Q: What does r²SCAN+D4 give for NbTiS6 (Cm, monoclinic)?
A: The formation energy is -1.06 eV per atom.

Q: What does r2SCAN give for SrGa2 (P6/mmm) (-0.8% uniaxial strain along [1-100])?
A: The lowest optical phonon at the zone centre (negative if imaginary) is 82.06 cm⁻¹.

Q: What does PW91 give for AlLaO3(100) (I4/mcm, tetragonal) (8.1 Å thin film)?
A: The calculated band gap is 3.76 eV.
Measurements on bulk AlLaO3 (perovskite, R-3c) find a band gap of 5.6 eV.

Task: estimate the PBE result for CdMgCa2 (Fm-3m, cubic).
Answer: density 3.04 g/cm³, energy above competing phases 14 meV/atom, cohesive energy 1.73 eV/atom and states at Fermi level 0.78 per eV per atom